DFT results

compound & symmetry & theory & result \\
\hline
intermetallic MgFePd6 & P4/mmm & DFT (PBEsol) & conventional cell volume (8 atoms) 115.2 Å³ \\
KAuSe2 (potassium gold selenide) & P4/mbm & MACE-MPA-0 (machine-learned potential) & cell volume V (Z = 2) 240.6 Å³ \\